| Crystal | Symmetry | Theory | Energy above hull [meV/atom] | Cohesive energy [eV/atom] | States at Fermi level [per eV per atom] | Unenhanced Sommerfeld coefficient [mJ/(mol K²)] | Density [g/cm³] | Formation energy with spin-orbit coupling [eV/atom] |
|---|---|---|---|---|---|---|---|---|
| SrLa5Te6 | C2/m | r2SCAN+rVV10 | 19 | 5.03 | 0.58 | 16.4 | 6.28 | -1.850 |
| Sr3Ir | Cmcm | r2SCAN+rVV10 | 39 | 3.50 | 0.58 | 5.48 | 5.28 | -0.112 |